First-principles data

When Ca3SbP [Pnma] is calculated with r2SCAN+rVV10, the VB1–VB2 splitting is 0.00 eV.